- NbI2F2 [Immm, #71]: r2SCAN+rVV10 shifted to the HSE06 gap long-wavelength refractive index 2.27, clamped-ion dielectric permittivity ε(∞) 5.13, refractive index at a wavelength of 589 nm 2.45, long-wavelength birefringence 0.631, refractive-index anisotropy at 589 nm 0.872, constringence 7.4
- CaZnO2 [P-4m2, #115]: DFT-LDA effective mass of electrons 0.28 m₀
- K2PbNpSe4 [P2/m, #10]: r2SCAN+rVV10 effective mass of electrons 13.00 m₀
- Ga3PTe3 [Cm]: HSE06 + SOC σ/τ in the direction of maximum conductivity at zero doping and T = 300 K 0.0010 ×10¹⁸ per Ω m s, σ/τ in the direction of maximum conductivity at zero doping and T = 600 K 0.13 ×10¹⁸ per Ω m s, σ/τ in the direction of maximum conductivity at zero doping and T = 900 K 0.95 ×10¹⁸ per Ω m s, undoped electrical conductivity normalised by relaxation time τ (second principal axis, 300 K) 0.00071 ×10¹⁸ per Ω m s, undoped electrical conductivity normalised by relaxation time τ (second principal axis, 600 K) 0.096 ×10¹⁸ per Ω m s, undoped electrical conductivity normalised by relaxation time τ (second principal axis, 900 K) 0.69 ×10¹⁸ per Ω m s
- K3HoSi2O7 [P63/mcm]: HSE06 hybrid DFT (remark: 4f levels left out) calculated bandgap 5.35 eV
- TaMnFeGe [F-43m, #216]: r2SCAN meta-GGA clamped-ion dielectric permittivity ε(∞) 27.9, vibrational part of the static dielectric constant 33.6, RI 5.28, refractive index anisotropy (Δn) 0.000, normal-incidence reflectivity from ε∞ 0.464, electronic polarisability 10.9 Å³ per formula unit
- TiCu2Zn3 [P4/mmm, #123]: r2SCAN meta-GGA worst-axis resistivity scaling figure of merit ρ0 × λ 26.0 ×10⁻¹⁶ Ω m²
- MoMnPd4 [P4/mmm, #123]: r2SCAN + SOC magneto-crystalline anisotropy energy density K_MCA -0.32 MJ/m³, MCA energy -0.18 meV per magnetic atom
- PbO2 [Pnma, #62]: HSE06 + SOC minimum electron effective mass m*e,min over all directions 0.12 m₀, me* (heaviest direction) 0.14 m₀, DOS effective mass md* of the conduction band 0.13 m₀, conduction band effective density of states Nc at 300 K 1.1e+18 per cm³, valence-band hole effective mass 3.6 m₀, minimum hole effective mass over all directions 2.3 m₀
- Y3Mg2TiS8 [R-3m, #166]: r2SCAN shifted to the HSE06 gap long-wavelength refractive index 2.23, clamped-ion dielectric permittivity ε(∞) 4.97, refractive index at a wavelength of 589 nm 2.41, long-wavelength birefringence 0.059, refractive-index anisotropy at 589 nm 0.159, direct-transition absorption onset at α = 1 × 10⁴ cm⁻¹ 2.36 eV
- Co4Ir3 [P-1, #2]: r2SCAN meta-GGA absolute local spin moment on Co including SOC 2.13 μB, absolute local spin moment on Ir including SOC 0.74 μB, total spin moment M_spin with spin–orbit coupling (SOC) 10.40 μB per formula unit
- LiO2 [Fm-3m, #225]: v2-sregTM density of states within about 0.2 eV of the Fermi energy 0.717 states/eV per atom, mean carrier speed at the Fermi energy 5.933 10⁵ m/s
- RuCo2Ni [Cm, #8], at 16 GPa: optPBE-vdW magnetic moment per atom 0.49 Bohr magnetons per atom
- TbBi2O4Br [P4/mmm, #123], (102) surface, O-terminated, with O and Bi beneath, from the bulk band edges: r2SCAN meta-GGA (remark: 4f levels left out) E_vac − E_CBM 4.17 eV
- Mn4Fe3Al [Immm]: r2SCAN meta-GGA K0 112 GPa
- TlHI2 [C2/c, #15]: DFT-LDA min. optical phonon freq. at Γ (imag. as negative) 11.39 1/cm
- NiMnSc2O6 [P21/c], (111) surface, ending in 3 O over 2 O: r2SCAN+U surface relaxation Δz of the outer O atoms (relative to the slab center, outward positive) -0.09 angstrom
- CsAgC2 [P42/mmc]: r2SCAN + SOC spin splitting ΔEVB 0.00 meV, valence-band spin-splitting coefficient α 0.00 eV Å, CB spin splitting 0.00 meV, CB spin-splitting coefficient α 0.00 eV Å
- HfZnSi [Pnma, #62]: r2SCAN meta-GGA mean imaginary part of the interband dielectric function from 800 to 2500 nm 40
- Be4SeO3 [P-43m, #215]: r2SCAN+D4 (remark: doubtful) orientationally averaged effective hole mass (harmonic average) 0.749 m₀
- La3Zn2 [Immm, #71]: HSE06 hybrid DFT (remark: without LO-TO splitting) highest-frequency Γ mode without LO–TO splitting 130 1/cm
- HgCd2S3 [Cc, #9], lithium on the cadmium site, 4a site, fractional coordinates 0.5, 0.08, 0.5, growth limit where the defect forms most readily: r2SCAN+rVV10 with HSE06 band edges (remark: further charges may be stable) formation energy at the VBM for charge state +1 0.92 eV, formation energy at the VBM for charge state -1 1.21 eV
- Pb2Ti12W6N21 [P-3, #147], (0001) surface, slab: large: RPBE energy of hydrogen adsorption with the revised Perdew–Burke–Ernzerhof (RPBE) functional -0.35 eV, ΔE_ads(OH) at the RPBE level -0.11 eV, RPBE adsorption energy of H relative to that of OH -0.25 eV
- CaRhIn4 [Pmma], Zn substituting for In (next to 2 Ca, 8 In and 2 Rh), 1 in 16: r2SCAN meta-GGA density of states within about 0.4 eV of the Fermi energy 0.295 states/eV per atom